DFT results

With r2SCAN+rVV10, we obtain for trigonal BaBiGa in P3m1 a volume of the conventional unit cell (Z = 1) of 100.1 Å³ and a volume per atom of 33.35 Å³.